Simulation summary

| compound | symmetry | functional | result |
|---|---|---|---|
| KBeAs | P-6m2 | HSE06 | volume of the conventional unit cell (3 atoms) 68.09 Å³ |
| MoAl12 | Im-3 | PET-OMAD-S (machine-learned potential) | volume of the conventional unit cell 427.3 Å³; number of atoms in the cell 26 |
| RuCu | P-6m2 | r2SCAN | volume of the conventional unit cell 25.71 Å³; number of formula units Z 1 |
| Y5Rh11Co4C4 | P4/mmm | PBE | volume of the conventional unit cell 340.8 Å³; number of atoms in the cell 24 |
| Cr5F12 | P-1 | r2SCAN+U | volume of the conventional unit cell 253.5 Å³; number of atoms in the cell 17; volume per atom 14.91 Å³ |
| In3BiSe | P21/m | PBEsol | volume of the conventional unit cell (10 atoms) 290.0 Å³; volume per atom 29.00 Å³ |
| InAlSe2 | C2/c | r2SCAN | volume of the conventional unit cell 437.5 Å³; number of formula units Z 4 |
| BaScPt2Zn | I-4m2 | BEEF-vdW | volume of the conventional unit cell 232.5 Å³; number of formula units Z 2 |
| V2FeB2 | P4/mbm | r2SCAN | volume of the conventional unit cell (10 atoms) 93.70 Å³; volume per atom 9.370 Å³ |
| ordered Sn0.5Ge0.25Si0.25 | Pmm2 | GFN1-xTB (tight binding) | volume of the conventional unit cell (4 atoms) 110.5 Å³ |
| Ag5BiSeS3 | P21 | r2SCAN+rVV10 | volume of the conventional unit cell 415.6 Å³; number of formula units Z 2 |
| SrPtH4 | Immm | r2SCAN | volume of the conventional unit cell (12 atoms) 148.0 Å³ |
| ZnIn2S4 | Fmm2 | PBEsol | volume of the conventional unit cell 656.5 Å³; number of atoms in the cell 28; volume per atom 23.45 Å³ |
| NaLiCa2Lu2Si2O8F4 | P21 | r2SCAN | volume of the conventional unit cell 531.2 Å³; number of formula units Z 2 |
| CuAgHgSiS4 | I-4 | PET-OMAD-S (machine-learned potential) | volume of the conventional unit cell 322.0 Å³; number of formula units Z 2 |
| TiV2RuN2 | Imm2 | PBEsol | volume of the conventional unit cell 129.6 Å³; number of atoms in the cell 12 |
| NaTi3Ru2IrAlBi | I-4m2 | PBEsol | volume of the conventional unit cell (Z = 4) 636.8 Å³; volume per atom 17.69 Å³ |
| chalcopyrite AgInTe2 | - | TM | volume of the conventional unit cell 530.5 Å³; number of formula units Z 4 |
| NbNO | C2/m | MACE-MPA-0 (machine-learned potential) | volume of the conventional unit cell (Z = 8) 339.8 Å³ |
| CaScAg2Pb2 | P-3m1 | LDA | volume of the conventional unit cell 135.9 Å³; number of atoms in the cell 6; volume per atom 22.64 Å³ |
| fcc Ti | - | PBE | volume of the conventional unit cell (4 atoms) 69.40 Å³; volume per atom 17.35 Å³ |
| Mg2AuAl3 | R-3m | r2SCAN | volume of the conventional unit cell (hexagonal axes) 322.2 Å³; number of formula units Z 3 |
| NiMnTeS | R3m | r2SCAN+rVV10 | volume of the conventional unit cell (hexagonal axes, 12 atoms) 246.8 Å³ |
| Cs2TiI6 | Fm-3m | BLYP | volume of the conventional unit cell 1807 Å³; number of formula units Z 4; volume per atom 50.20 Å³ |
| MoPd2Ge3 | Pmc21 | PET-OMat-S (machine-learned potential) | volume of the conventional unit cell (Z = 2) 194.0 Å³; volume per atom 16.17 Å³ |
| SrAl2Te4 | I422 | r2SCANh | volume of the conventional unit cell 472.4 Å³; number of formula units Z 2; volume per atom 33.74 Å³ |
| Ca2GaSbS5 | Pnma | r2SCAN+rVV10 | volume of the conventional unit cell (Z = 4) 837.0 Å³ |
| AgAsF6 | Fm-3m | r2SCAN | volume of the conventional unit cell 580.2 Å³; number of formula units Z 4; volume per atom 18.13 Å³ |
| Sc2BiO2 | I4/mmm | TM | volume of the conventional unit cell (10 atoms) 169.7 Å³; volume per atom 16.97 Å³ |
| GeO2 | C2221 | r2SCAN+rVV10 | volume of the conventional unit cell 374.3 Å³; number of formula units Z 8 |
| Ba2TiSnO6 | P4/mmm | MACE-MPA-0 (machine-learned potential) | volume of the conventional unit cell (Z = 1) 138.4 Å³ |
| Hf2ZrTiSi2 | Fmm2 | PBEsol | volume of the conventional unit cell 423.6 Å³; number of formula units Z 4; volume per atom 17.65 Å³ |